First-principles data

Compound	Space group	Case	Theory	Surface energy [J/m²]
SrH4N2(110)	I41/amd	5.8 Å slab	r²SCAN	0.39